DFT results

formula, method, remark, result
a-Si₀.₇₅Sr₀.₂₅O₀.₄₃₃N₀.₈₇₈, r2SCAN+rVV10, a learned potential made the glass, harmonic vibrational heat capacity per unit mass at 100 K 0.203 J g⁻¹ K⁻¹; harmonic vibrational heat capacity per unit mass at 150 K 0.319 J g⁻¹ K⁻¹; harmonic vibrational heat capacity per unit mass at 200 K 0.420 J g⁻¹ K⁻¹; harmonic vibrational heat capacity per unit mass at 250 K 0.504 J g⁻¹ K⁻¹; harmonic vibrational heat capacity per unit mass at 300 K 0.575 J g⁻¹ K⁻¹; harmonic vibrational heat capacity per unit mass at 400 K 0.679 J g⁻¹ K⁻¹
Zr₆₂Cu₃₈ metallic glass (at.%), r²SCAN, a learned potential made the glass, harmonic vibrational heat capacity per unit mass at 500 K 0.304 J g⁻¹ K⁻¹; harmonic vibrational heat capacity per unit mass at 600 K 0.305 J g⁻¹ K⁻¹
a-(ZnO)₀.₅₉₅(SnO₂)₀.₃₂₄(Ga₂O₃)₀.₀₈₁, r2SCAN+rVV10, a learned potential made the glass, harmonic vibrational heat capacity per unit mass at 500 K 0.514 J g⁻¹ K⁻¹; harmonic vibrational heat capacity per unit mass at 600 K 0.529 J g⁻¹ K⁻¹
amorphous Si83Al17 oxide, r2SCAN+rVV10, a learned potential made the glass, harmonic vibrational heat capacity per unit mass at 100 K 0.262 J g⁻¹ K⁻¹; harmonic vibrational heat capacity per unit mass at 150 K 0.415 J g⁻¹ K⁻¹; harmonic vibrational heat capacity per unit mass at 200 K 0.544 J g⁻¹ K⁻¹; harmonic vibrational heat capacity per unit mass at 250 K 0.652 J g⁻¹ K⁻¹; harmonic vibrational heat capacity per unit mass at 300 K 0.743 J g⁻¹ K⁻¹; harmonic vibrational heat capacity per unit mass at 400 K 0.882 J g⁻¹ K⁻¹
a-(MgO)₀.₅(SiO₂)₀.₅, r2SCAN+rVV10, a learned potential made the glass, harmonic vibrational heat capacity per unit mass at 500 K 1.02 J g⁻¹ K⁻¹; harmonic vibrational heat capacity per unit mass at 600 K 1.08 J g⁻¹ K⁻¹
a-Si₀.₈Mg₀.₂O₁.₄N₀.₂₆₇, r2SCAN+rVV10, a learned potential made the glass, harmonic vibrational heat capacity per unit mass at 100 K 0.248 J g⁻¹ K⁻¹; harmonic vibrational heat capacity per unit mass at 150 K 0.407 J g⁻¹ K⁻¹; harmonic vibrational heat capacity per unit mass at 200 K 0.543 J g⁻¹ K⁻¹; harmonic vibrational heat capacity per unit mass at 250 K 0.657 J g⁻¹ K⁻¹; harmonic vibrational heat capacity per unit mass at 300 K 0.751 J g⁻¹ K⁻¹; harmonic vibrational heat capacity per unit mass at 400 K 0.892 J g⁻¹ K⁻¹
a-SiON₀.₆₆₇, r2SCAN+rVV10, a learned potential made the glass, harmonic vibrational heat capacity per unit mass at 100 K 0.204 J g⁻¹ K⁻¹; harmonic vibrational heat capacity per unit mass at 150 K 0.356 J g⁻¹ K⁻¹; harmonic vibrational heat capacity per unit mass at 200 K 0.491 J g⁻¹ K⁻¹; harmonic vibrational heat capacity per unit mass at 250 K 0.609 J g⁻¹ K⁻¹; harmonic vibrational heat capacity per unit mass at 300 K 0.708 J g⁻¹ K⁻¹; harmonic vibrational heat capacity per unit mass at 400 K 0.860 J g⁻¹ K⁻¹
amorphous Ta50La31Hf19 oxide, r2SCAN+rVV10, a learned potential made the glass, harmonic vibrational heat capacity per unit mass at 100 K 0.135 J g⁻¹ K⁻¹; harmonic vibrational heat capacity per unit mass at 150 K 0.193 J g⁻¹ K⁻¹; harmonic vibrational heat capacity per unit mass at 200 K 0.237 J g⁻¹ K⁻¹; harmonic vibrational heat capacity per unit mass at 250 K 0.270 J g⁻¹ K⁻¹; harmonic vibrational heat capacity per unit mass at 300 K 0.294 J g⁻¹ K⁻¹; harmonic vibrational heat capacity per unit mass at 400 K 0.326 J g⁻¹ K⁻¹
"a-Si₆₂N₇O₇H₂₄ (at.%, 2.115 g/cc)", r2SCAN+rVV10, a learned potential made the glass; the alloy has partly unmixed, harmonic vibrational heat capacity per unit mass at 100 K 0.303 J g⁻¹ K⁻¹; harmonic vibrational heat capacity per unit mass at 150 K 0.475 J g⁻¹ K⁻¹; harmonic vibrational heat capacity per unit mass at 200 K 0.617 J g⁻¹ K⁻¹; harmonic vibrational heat capacity per unit mass at 250 K 0.728 J g⁻¹ K⁻¹; harmonic vibrational heat capacity per unit mass at 300 K 0.813 J g⁻¹ K⁻¹; harmonic vibrational heat capacity per unit mass at 400 K 0.930 J g⁻¹ K⁻¹
a-Ge₄₇Te₂₃Se₃₀ (at.%), r2SCAN+rVV10, a learned potential made the glass, harmonic vibrational heat capacity per unit mass at 100 K 0.212 J g⁻¹ K⁻¹; harmonic vibrational heat capacity per unit mass at 150 K 0.246 J g⁻¹ K⁻¹; harmonic vibrational heat capacity per unit mass at 200 K 0.262 J g⁻¹ K⁻¹; harmonic vibrational heat capacity per unit mass at 250 K 0.270 J g⁻¹ K⁻¹; harmonic vibrational heat capacity per unit mass at 300 K 0.275 J g⁻¹ K⁻¹; harmonic vibrational heat capacity per unit mass at 400 K 0.280 J g⁻¹ K⁻¹
a-(ZrO₂)₀.₈₀₂(La₂O₃)₀.₁₅(Ta₂O₅)₀.₀₄₈, r2SCAN+rVV10, a learned potential made the glass, harmonic vibrational heat capacity per unit mass at 500 K 0.467 J g⁻¹ K⁻¹; harmonic vibrational heat capacity per unit mass at 600 K 0.481 J g⁻¹ K⁻¹
amorphous Hf71Y19Si10 oxide, r2SCAN+rVV10, a learned potential made the glass, harmonic vibrational heat capacity per unit mass at 500 K 0.363 J g⁻¹ K⁻¹; harmonic vibrational heat capacity per unit mass at 600 K 0.376 J g⁻¹ K⁻¹